| formula | space group | functional | result |
|---|---|---|---|
| scandium tin sulfide (Sc5SnS4) | I4/m | DFT-r2SCAN | energy above the ground-state hull 95 meV per atom; cohesive energy per atom 5.28 eV atom⁻¹; Fermi-level density of states 0.44 per eV per atom; bare linear specific-heat coefficient γb 10.3 mJ/(mol K²); crystallographic density Dx 4.06 g/cc; ΔEf with SOC -1.760 eV atom⁻¹ |
| Ni2Rh2GeSi | Pmc21 | DFT-r2SCAN | energy above the ground-state hull 2 meV per atom; cohesive energy per atom 5.36 eV atom⁻¹; Fermi-level density of states 0.65 per eV per atom; bare linear specific-heat coefficient γb 9.18 mJ/(mol K²); crystallographic density Dx 9.49 g/cc |
| Mg4ZnSn3 intermetallic | P4/mmm | DFT-r2SCAN | energy above the ground-state hull 138 meV per atom; cohesive energy per atom 2.33 eV atom⁻¹; Fermi-level density of states 0.36 per eV per atom; bare linear specific-heat coefficient γb 6.88 mJ/(mol K²); crystallographic density Dx 4.89 g/cc; ΔEf with SOC -0.062 eV atom⁻¹ |
| MnPd6Cu2 intermetallic | C2/m | DFT-r2SCAN | energy above the ground-state hull 24 meV per atom; cohesive energy per atom 4.16 eV atom⁻¹; Fermi-level density of states 0.59 per eV per atom; bare linear specific-heat coefficient γb 12.42 mJ/(mol K²); crystallographic density Dx 10.67 g/cc |
| TaSeCl | P21/m | r²SCAN+rVV10 | energy above the ground-state hull 32 meV per atom; cohesive energy per atom 5.31 eV atom⁻¹; Fermi-level density of states 0.18 per eV per atom; bare linear specific-heat coefficient γb 1.26 mJ/(mol K²); crystallographic density Dx 7.26 g/cc; ΔEf with SOC -1.190 eV atom⁻¹ |
| Sr5Ga3 intermetallic | I4/mcm | DFT-r2SCAN | energy above the ground-state hull 12 meV per atom; cohesive energy per atom 2.56 eV atom⁻¹; Fermi-level density of states 0.57 per eV per atom; bare linear specific-heat coefficient γb 10.80 mJ/(mol K²); crystallographic density Dx 3.79 g/cc |
| niobium ruthenium boride (Nb2RuB2) | P4/mbm | DFT-r2SCAN | energy above the ground-state hull 44 meV per atom; cohesive energy per atom 6.99 eV atom⁻¹; Fermi-level density of states 0.48 per eV per atom; bare linear specific-heat coefficient γb 5.60 mJ/(mol K²); crystallographic density Dx 8.64 g/cc |
| barium platinum silicide (BaPt2Si4) | I4/mmm | DFT-r2SCAN | energy above the ground-state hull 101 meV per atom; cohesive energy per atom 5.22 eV atom⁻¹; Fermi-level density of states 0.47 per eV per atom; bare linear specific-heat coefficient γb 7.77 mJ/(mol K²); crystallographic density Dx 7.11 g/cc; ΔEf with SOC -0.627 eV atom⁻¹ |